1. TiMnPd4 (C2/m): r²SCAN largest spin moment within a sphere 4.01 μB
2. cubic Fr$_{2}$AgCmBr$_{6}$ (Fm-3m, cubic): r2SCAN+rVV10 largest spin moment within a sphere 6.72 μB
3. Sr3VSi2O8 (P-3m1): r2SCAN+U largest spin moment within a sphere 2.22 μB
4. triclinic RbAg$_{2}$OsBr$_{8}$ (P-1, triclinic): r2SCAN+rVV10 largest spin moment within a sphere 1.34 μB
5. monoclinic RbPaBr$_{5}$ (C2/c, monoclinic): r2SCAN+rVV10 largest spin moment within a sphere 0.96 μB, mean spin splitting in the top 1 eV of filled states 0.002 eV, mean spin splitting in the bottom 1 eV of empty states 0.006 eV, best other order less best altermagnet 0.0 meV per magnetic atom